We ran DFT-HSE06 on Ba6MgAu in I4/mmm and found that its cell volume V (Z = 2) is 825.6 Å³.

When BaV3O8 in C2/m is calculated with DFT-PBEsol, the cell volume (24 atoms) is 359.2 Å³.

When ScN in P-6m2 is calculated with DFT-PBEsol, the unit cell volume (Z = 1) is 22.87 Å³ and the volume per atom is 11.44 Å³.

When KAuCl4 in P21/c is calculated with optB88-vdW, the volume of the conventional unit cell is 657.7 Å³ and the number of atoms in the cell is 24.

When Ba2PbScTi2O9 in P-3m1 is calculated with DFT-PBEsol, the volume of the conventional unit cell is 194.5 Å³ and the number of formula units Z is 1.

We ran DFT-r2SCAN on RbFeZnP2 in Cccm and found that its unit-cell volume (Z = 4) is 436.8 Å³.

When MgAs2P2 in P21/c is calculated with r2SCANh, the unit cell volume is 215.4 Å³ and the number of atoms in the cell is 10.

We ran DFT-PBE on InGaB6Sb8 in Amm2 and found that its cell volume V (32 atoms) is 687.4 Å³ and its volume per atom is 21.48 Å³.

We ran DFT-HSE06 on In2CdGeSe4 in I-42m and found that its unit cell volume is 440.7 Å³ and its number of atoms in the cell is 16.

When Sc3Al2N5 in Immm is calculated with DFT (LDA), the cell volume V (20 atoms) is 198.8 Å³ and the volume per atom is 9.939 Å³.

When Mn2Os in Fd-3m is calculated with DFT-PBE, the unit cell volume (Z = 8) is 284.6 Å³.

When MgBeN in R-3m is calculated with r2SCAN+rVV10, the unit cell volume (hexagonal axes) is 174.1 Å³ and the number of formula units Z is 6.

We ran DFT-r2SCAN on CuGaSSe in I212121 and found that its unit cell volume (16 atoms) is 322.2 Å³ and its volume per atom is 20.14 Å³.

When scheelite-type LiBiMo2O8 in I-4 is calculated with r2SCAN+rVV10, the unit cell volume (24 atoms) is 300.7 Å³.

We ran DFT-r2SCAN on MnInAsSe in R3m (remark: not the ground state) and found that its cell volume (hexagonal axes) is 326.1 Å³ and its number of atoms in the cell is 12.

We ran DFT-r2SCAN on Y2IrAl4Ge2 in I4/mmm and found that its volume of the unit cell (18 atoms) is 346.0 Å³.

We ran r2SCAN+rVV10 on Ga2GeSe2 in P3m1 and found that its cell volume V is 242.9 Å³, its number of atoms in the cell is 10 and its volume per atom is 24.29 Å³.

We ran DFT-r2SCAN on Ba2CaTa2O8 in R-3m and found that its unit cell volume (hexagonal axes, 39 atoms) is 651.2 Å³.

When Ir5Sn2 in P4/mmm is calculated with DFT-HSE06, the unit cell volume (Z = 1) is 117.9 Å³.

When Ti3Mo2As4 in Cm is calculated with DFT-r2SCAN, the volume of the unit cell (18 atoms) is 320.4 Å³.

We ran MACE-MPA-0 (machine-learned potential) on YScIn2N4 in R-3m and found that its conventional cell volume (hexagonal axes, 24 atoms) is 313.5 Å³.

When Pt2PdAu in Pmm2 is calculated with DFT-PBE, the volume of the conventional unit cell (4 atoms) is 64.53 Å³.

We ran DFT-r2SCAN on BaMg2LaFe in P4/mmm and found that its unit cell volume (Z = 1) is 143.4 Å³ and its volume per atom is 28.67 Å³.

We ran DFT-PBEsol on LaYFe2O6 in P-3m1 (remark: not the ground state) and found that its cell volume V is 130.1 Å³ and its number of atoms in the cell is 10.

When Pd5B2 in C2/c is calculated with DFT-r2SCAN, the unit cell volume is 348.3 Å³ and the number of formula units Z is 4.

When AlBNAs in R3m is calculated with DFT-r2SCAN, the volume of the conventional unit cell (hexagonal axes) is 148.6 Å³ and the number of formula units Z is 3.

When thallium indium sulfide-II is calculated with DFT-PBEsol, the unit-cell volume (hexagonal axes, Z = 3) is 281.2 Å³.

We ran DFT-PBEsol on Ba3SrCu2Si4O14 in Cm and found that its unit cell volume is 706.0 Å³ and its number of atoms in the cell is 48.

We ran vdW-DF-cx on Bi2Ge2Te5 in P3m1 and found that its unit-cell volume is 274.5 Å³ and its number of atoms in the cell is 9.

When SnGe2O6 in P-31m is calculated with rigid-ion Morse (force field), the volume of the conventional unit cell is 92.37 Å³ and the number of formula units Z is 1.

We ran BLYP on NaLiScSbS4 in P2/m and found that its unit cell volume is 175.8 Å³ and its number of formula units Z is 1.

When CdVO3Cl in Pnma is calculated with DFT-HSE06, the unit cell volume (Z = 4) is 403.7 Å³.